SrCuP (P6_3/mmc) / r2SCAN / rms electron velocity at the Fermi level: 2.69 10⁵ m/s / Drude plasma frequency for E ∥ a: 0.80 eV / Drude plasma frequency for E ∥ b: 0.80 eV / plasma energy along the c direction: 0.36 eV
rock-salt TaC / r2SCAN / rms electron velocity at the Fermi level: 10.10 10⁵ m/s / Drude plasma frequency for E ∥ a: 8.48 eV / Drude plasma frequency for E ∥ b: 8.48 eV / plasma energy along the c direction: 8.48 eV
Ti4Al3 (P6/mmm) / r2SCAN / rms electron velocity at the Fermi level: 3.98 10⁵ m/s / Drude plasma frequency for E ∥ a: 3.01 eV / Drude plasma frequency for E ∥ b: 3.01 eV / plasma energy along the c direction: 4.42 eV